At the r²SCAN+U level, NiNa₄TeO₆ [P1̄] (absolute temperature 600 K) shows a lattice thermal conductivity (a) of 1.9 W/(m K), a lattice thermal conductivity (b) of 1.5 W/(m K) and a lattice thermal conductivity (c) of 1.5 W/(m K).